Calculated properties

| Crystal | Space group | Method | Result |
|---|---|---|---|
| NaLuRhSb | P-43m | DFT-r2SCAN | volume of the conventional unit cell 331.6 Å³; number of formula units Z 4 |
| HoAuSi | P63mc | DFT-PBE | volume of the conventional unit cell (Z = 2) 122.3 Å³; volume per atom 20.38 Å³ |
| Ti2MnTl | P4/mmm | MACE-MPA-0 (machine-learned potential) | unit cell volume (Z = 1) 66.86 Å³; volume per atom 16.72 Å³ |
| stibnite Sb2S3 | Pnma | DFT-PBEsol | unit cell volume 473.4 Å³; number of atoms in the cell 20 |